First-principles data

formula  symmetry  method  formation energy [eV atom⁻¹]  experimental value
orthorhombic Sc2GaN3  Imm2  r2SCAN  -1.64  -
trigonal Zr3SSe2Te3  P3m1  RPA@r2SCAN  -1.29  -
orthorhombic In2S3 (indium sulfide)  Cmc21  r2SCAN+rVV10  -0.75  In2S3 (I41/amd): formation enthalpy = -355.6 kJ/mol (298 K)
orthorhombic Mg3CaO4  Pmmm  HSE06  -2.79  -